Simulation summary

| Crystal | Space group | Functional | Result |
|---|---|---|---|
| MnFeCoNi | Pmm2 | PBEsol | volume of the unit cell (Z = 1) 42.22 Å³ |
| Ta3Nb3As3SbP2 | C2, #5 | HSE06 | volume of the unit cell (24 atoms) 414.8 Å³ |